Simulation summary

formula; symmetry; functional; volume [Å³ per atom]
InO3Sb; R3m, No. 160; DFT (r2SCAN); 15.8
Cd2SeTe; P-4m2, No. 115; DFT-PBEsol; 31.1
Na2SnP2 (sodium tin phosphide); Cmc2_1, No. 36; r2SCAN+rVV10; 23.4
LiLuTe2 (lithium lutetium telluride); P-3m1, No. 164; r2SCAN+rVV10; 27.2